Ca3AlSb3 (Pnma, No. 62) was studied in r2SCAN+rVV10, where its isochoric heat capacity (50 K) equals 63.0 J/(mol K), its isochoric heat capacity (100 K) equals 121.1 J/(mol K), its isochoric heat capacity (200 K) equals 156.8 J/(mol K), its isochoric heat capacity (298 K) equals 165.9 J/(mol K), its isochoric heat capacity (600 K) equals 172.2 J/(mol K) and its isochoric heat capacity (1000 K) equals 173.6 J/(mol K).
VMoSe2Te2 (P3m1, No. 156) was studied in PBEsol+DMFT, where its electronic heat capacity coefficient γ equals 19.626 mJ/(mol K²).
Within r2SCAN+rVV10, amorphous As34Ga24Se42 (remark: a learned potential made the glass) is found to have a vibrational entropy at 300 K of 4.59 k_B per atom and a zero-point energy of 28.3 meV/atom.
Within DFT-r2SCAN, ScTa2Mn9 (R-3m, No. 166) is found to have an energy above hull of 75 meV/atom, a cohesive energy of 4.09 eV/atom, a states at Fermi level of 0.64 per eV per atom, an unenhanced Sommerfeld coefficient of 18.1 mJ/(mol K²), a density of 8.44 g/cm³ and a formation energy with spin-orbit coupling of -0.011 eV/atom.
VW2Cr (P4/mmm) was studied in DFT-r2SCAN, where its energy above hull equals 86 meV/atom, its cohesive energy equals 6.01 eV/atom, its states at Fermi level equals 0.39 per eV per atom, its unenhanced Sommerfeld coefficient equals 3.64 mJ/(mol K²), its density equals 13.94 g/cm³ and its formation energy with spin-orbit coupling equals 0.023 eV/atom.
Within PBEsol+DMFT, RhCu3Ag2 (Amm2, No. 38) is found to have an electronic heat capacity coefficient γ of 5.256 mJ/(mol K²).
Within DFT-r2SCAN, CoPdPt (C2/m, No. 12) is found to have an energy above hull of 36 meV/atom, a cohesive energy of 4.90 eV/atom, a states at Fermi level of 0.78 per eV per atom, an unenhanced Sommerfeld coefficient of 5.52 mJ/(mol K²), a density of 14.3 g/cm³ and a formation energy with spin-orbit coupling of -0.061 eV/atom.
Pt4Ga3Al (R3) was studied in DFT-r2SCAN, where its energy above hull equals 27 meV/atom, its cohesive energy equals 5.14 eV/atom, its states at Fermi level equals 0.20 per eV per atom, its unenhanced Sommerfeld coefficient equals 3.76 mJ/(mol K²), its density equals 14.28 g/cm³ and its formation energy with spin-orbit coupling equals -0.747 eV/atom.
Within DFT-r2SCAN, Tb3Zn11 (Immm, No. 71) is found to have an energy above hull of 0.0 meV/atom, a states at Fermi level of 0.41 per eV per atom, an unenhanced Sommerfeld coefficient of 13.4 mJ/(mol K²) and a density of 8.14 g/cm³.
Within DFT-r2SCAN, Sc2NiP2 (P63/mmc, No. 194) is found to have an energy above hull of 19 meV/atom, a cohesive energy of 5.32 eV/atom, a states at Fermi level of 0.35 per eV per atom, an unenhanced Sommerfeld coefficient of 4.10 mJ/(mol K²) and a density of 4.29 g/cm³.
Ni5CuSi3 (P63/mcm, No. 193) was studied in DFT-r2SCAN, where its energy above hull equals 37 meV/atom, its cohesive energy equals 5.00 eV/atom, its states at Fermi level equals 0.39 per eV per atom, its unenhanced Sommerfeld coefficient equals 8.37 mJ/(mol K²) and its density equals 7.53 g/cm³.
Ba2SiTe4 (P21/m) was studied in r2SCAN+rVV10, where its vibrational entropy (50 K) equals 79.8 J/(mol K), its vibrational entropy (100 K) equals 163.1 J/(mol K), its vibrational entropy (200 K) equals 267.4 J/(mol K), its vibrational entropy (298 K) equals 332.5 J/(mol K), its vibrational entropy (600 K) equals 452.2 J/(mol K) and its vibrational entropy (1000 K) equals 540.4 J/(mol K).
Ti3B2 (P4/mbm, No. 127) was studied in DFT-r2SCAN, where its vibrational entropy (50 K) equals 1.5 J/(mol K), its vibrational entropy (100 K) equals 14.0 J/(mol K), its vibrational entropy (200 K) equals 52.5 J/(mol K), its vibrational entropy (298 K) equals 88.0 J/(mol K), its vibrational entropy (600 K) equals 164.0 J/(mol K) and its vibrational entropy (1000 K) equals 225.0 J/(mol K).
Within DFT-r2SCAN, La11Pt4In9 (Cmmm, No. 65) is found to have an energy above hull of 0.0 meV/atom, a cohesive energy of 4.55 eV/atom, a states at Fermi level of 0.61 per eV per atom, an unenhanced Sommerfeld coefficient of 34.6 mJ/(mol K²), a density of 8.20 g/cm³ and a formation energy with spin-orbit coupling of -0.895 eV/atom.
K5WO6 (C2/m, No. 12) was studied in DFT-r2SCAN, where its energy above hull equals 92 meV/atom, its cohesive energy equals 4.32 eV/atom, its states at Fermi level equals 0.66 per eV per atom, its unenhanced Sommerfeld coefficient equals 18.7 mJ/(mol K²), its density equals 3.88 g/cm³ and its formation energy with spin-orbit coupling equals -1.872 eV/atom.
Ti3S5Te (P31m, No. 157) was studied in PBEsol+DMFT, where its electronic heat capacity coefficient γ equals 2.871 mJ/(mol K²).